Computed values

[r2SCAN meta-GGA] Sc4Sn3 [I-43d]: number of 3d electrons per scandium atom in filled states = 1.8, occupied Sc 3d band centre relative to EF = -1.81 eV, number of 5s electrons per tin atom in filled states = 1.4, occupied Sn 5s band centre relative to EF = -7.68 eV, number of 5p electrons per tin atom in filled states = 3.4, occupied Sn 5p band centre relative to EF = -2.33 eV
[r2SCAN meta-GGA] aluminogermanate sodalite Li4Al3Ge3O12Cl: maximum longitudinal piezoelectric stress coefficient = 0.24 C/m², maximum longitudinal piezoelectric coefficient d33* = 3.0 pC/N, largest piezoelectric shear constant d = 5.1 pC/N, unsigned hydrostatic piezo coefficient dh = 0.0 pC/N, highest longitudinal piezoelectric coefficient g = 60.5 mV m/N, maximum k_t² = 1.1 %